First-principles data

Ca5Ga6O14 in No. 36 | Boltzmann equation in r²SCAN | share of the lattice thermal conductivity that is tunnelling between modes at 300 K by the Boltzmann equation in r2SCAN: 32.82 % | mean width of the phonons, as a share of their frequency, in r2SCAN at 300 K: 3.0 %
Cu2CdGeTe2Se2 in Fmm2 | r²SCAN+rVV10 | reflectance (450 nm): 33 % | reflectance (550 nm): 28 % | reflectance (633 nm): 26 % | reflectance (650 nm): 27 %